Computed values

Compound; Symmetry; Functional; Remark; Net magnetic moment [μB/formula unit]
MgSnGeO5; C2/c; hybrid DFT (HSE06); -; 0.00
pyrite-type nickel disulfide; Pa-3; HSEsol; in its own antiferromagnetic order; 0.00
tetragonal strontium hafnate; I4/mcm; DFT-PBE; -; 0.00
NaLiCoS2; P3m1; hybrid DFT (HSE06); -; 0.00
KEu(NH2)3; P2_1/c; DFT (r2SCAN); -; 6.92
cobalt pentlandite (Co9S8); -; DFT (r2SCAN); the magnetic order is undecided; 0.00
Ca2Fe3O8; P1; r²SCAN+U; -; 0.00
YCu2P2; P-3m1; DFT-PBEsol; -; 0.00